Computed values

r²SCAN+rVV10 gives CO2(111) surface (space group Pa-3, cubic) a surface ionization potential of 9.23 eV. DFT-HSE06 predicts that N_O in a-In0.1429Ga0.1429Zn0.1429O0.5714 (remark: this method missed its lab check; a learned potential made the glass) has a σ[ε_vert(-1→0) − E_VBM] over sites of 0.22 eV. DFT-r2SCAN gives PdRh3Ca2Sb4 (space group P-4m2, tetragonal) a Vzz at the Ca nucleus of 0.49 ×10²¹ V/m², an EFG asymmetry parameter η at the Ca site of 0.71, a magnitude of the Ca quadrupole coupling constant of 0.482 MHz, a position of the highest-frequency peak in the calcium NQR spectrum of 0.098 MHz, a Vzz at the Pd nucleus of 3.41 ×10²¹ V/m² and an EFG asymmetry parameter η at the Pd site of 0.00. r²SCAN+rVV10 predicts that CaO2H2(0001) on hexagonal MoTe2(0001) has an interfacial work of separation of 0.280 J m⁻², a minimum distance across the interface d_min of 3.06 Å and an interfacial dipole of -0.521 eV. r²SCAN+rVV10 gives Ag3PS4(010) on SrMg2N2(0001) an interfacial work of separation of 0.97 J m⁻², a minimum distance across the interface d_min of 2.33 Å and an interfacial dipole of 1.86 eV. DFT (LDA) predicts that In4P3Sb (space group Amm2) has a bulk modulus K of 62 GPa. r²SCAN+rVV10 gives HfAg2Cs2Te4 (space group C222, orthorhombic) a shortest Hf–Te distance of 2.74 Å, a shortest Ag–Te distance of 2.81 Å and a shortest Cs–Te distance of 3.89 Å. DFT-r2SCAN predicts that ZnTa4Ge (space group P4/mcc, tetragonal) has a magnitude of the Zn quadrupole coupling constant of 8.72 MHz, a position of the highest-frequency peak in the zinc NQR spectrum of 2.62 MHz, a Vzz at the Ge nucleus of 12.2 ×10²¹ V/m², an EFG asymmetry parameter η at the Ge site of 0.00, a magnitude of the Ge quadrupole coupling constant of 58.0 MHz and a position of the highest-frequency peak in the germanium NQR spectrum of 9.67 MHz. r²SCAN+U predicts that MoKP2O7 (space group P2_1/c, monoclinic) has a 46 component of the elastic stiffness tensor in Voigt notation of -0.3 GPa. r²SCAN+rVV10 predicts that Y4SeS5 (space group Immm) has a bulk modulus K of 77 GPa. DFT-r2SCAN gives SnPt6Sr2Si (space group C2/m, monoclinic) a DOS at the Fermi level (SOC included) of 0.30 per eV per atom. DFT-r2SCAN predicts that TiTaB4 (space group P6/mmm) has a crystallographic density Dx of 8.56 g/cm3, a formation energy ΔEcp relative to the most competing phases of 11 meV/atom, a cohesion energy of 7.16 eV per atom and a density of states at the Fermi level of 0.22 per eV per atom. r²SCANh gives CdMg2As2 (space group Pmma, orthorhombic) a net magnetization of 0.00 μB/atom. r²SCAN+rVV10 gives Bi2Ba2O2S3 (space group C2/m, monoclinic) a 44 component of the elastic stiffness tensor in Voigt notation of 21.8 GPa, a 55 component of the elastic stiffness tensor in Voigt notation of 28.5 GPa, a 66 component of the elastic stiffness tensor in Voigt notation of 31.7 GPa, a 15 component of the elastic stiffness tensor in Voigt notation of 9.0 GPa, a 25 component of the elastic stiffness tensor in Voigt notation of 8.9 GPa and a 35 component of the elastic stiffness tensor in Voigt notation of 9.5 GPa. DFT-PBEsol predicts that Ni7W (space group Fm-3m, cubic) (ε = +2.4% along [111], all other strain components zero) (remark: doubtful) has a maximum local spin moment of 0.423 μB. DFT-r2SCAN gives SnAl3Mg2 (space group R-3m, rhombohedral) a calculated Eg of 0.00 eV. r²SCAN+rVV10 shifted to the HSE06 gap gives ordered Cs2.5Na0.5As (space group P6_3/mmc, hexagonal) a refractive index n (λ → ∞) of 2.62, an optical permittivity ε_opt of 6.89, a real part of the complex refractive index at 589 nm of 2.70, a long-wavelength birefringence of 0.131, a birefringence value (Δn) at λ = 589 nm of 0.011 and an absorption threshold for vertical transitions at α = 1 μm⁻¹ of 0.92 eV. DFT-PBEsol predicts that TaFePb2O6 (space group P4/mmm, tetragonal) (ε_biax = -1.2% in the (110) plane) (remark: not the ground state; doubtful) has an average volume per atom of 12.3 Å³/atom. DFT-r2SCAN predicts that amorphous Al0.5Hf0.5O1.5N0.17 on GaP (remark: a learned potential made the glass; this method failed its lab check) has a dielectric layer mass density of 6.534 g/cm3 and an electronic dielectric constant of the gate insulator of 3.666. DFT-r2SCAN predicts that Pd5La(11-20) surface (space group P6/mmm, hexagonal) has an electron work function of 4.24 eV. r²SCAN+rVV10 predicts that RbAgSe3 (space group C2/c) has a calculated minimum direct energy gap of 1.15 eV. DFT-r2SCAN predicts that Gd2NCl3 (space group Pbcn) (at 300 K) has a lattice thermal conductivity κL of an individual 100 nm crystallite along the a axis of 0.92 W/(m·K), a b-axis lattice thermal conductivity of a single 100 nm grain of 1.2 W/(m·K) and a κL along c in a single 100 nm grain of 2.6 W/(m·K). DFT-HSE06 predicts that H_i in trirutile MgBi2O6 has a (0/+) donor level above the valence band of 1.02 eV and a (0/+) donor level below the conduction band of 0.01 eV. DFT-r2SCAN predicts that Mg3Sn(CO3)4 (space group R32) has a bulk modulus K of 106 GPa. DFT-r2SCAN predicts that Mo2TiS4 (space group C2/m, monoclinic) has an average Bader volume per Ti atom of 10.3 Å³, an average Bader volume per Mo atom of 13.0 Å³ and an average Bader volume per S atom of 20.4 Å³. r²SCAN+rVV10 with HSE06 band edges gives the AlGaN2(100) [wurtzite (11-20)]/TiO2(101) (I4_1/amd) interface a band offset VBM(AlGaN2) − VBM(TiO2) of 1.88 eV and a band offset CBM(AlGaN2) − CBM(TiO2) of 2.68 eV. DFT-HSE06 predicts that Ru3Cu3NbTa2Ti3 (space group Cmm2, orthorhombic) has an elastic Debye temperature θD of 381.9 K. DFT-r2SCAN gives CuPt6Sc (space group P4/mmm, tetragonal) a ρλ figure of merit along the worst transport axis of 8.27 ×10⁻¹⁶ Ω m². DFT-HSE06 gives TaCuLi2S4 (space group Pmn2_1, orthorhombic) a calculated Eg of 2.75 eV. DFT-r2SCAN gives GaZnSr (space group Imm2, orthorhombic) an average volume per atom of 23.5 Å³/atom. DFT (LDA) predicts that Ti2S (space group P6_3/mmc, hexagonal) has an average DOS within approximately ±0.2 eV of the Fermi level of 0.675 states/eV per atom. DFT-r2SCAN gives BaMgPdGe2 (space group I-4m2) a ρλ figure of merit along the worst transport axis of 18.1 ×10⁻¹⁶ Ω m².